Within r2SCAN+rVV10, Fd-3m HfMo2(110) on R3c BiAlO3(11-20) is found to have a shortest interatomic distance across the interface of 2.00 Å and an interface dipole barrier of -0.67 eV.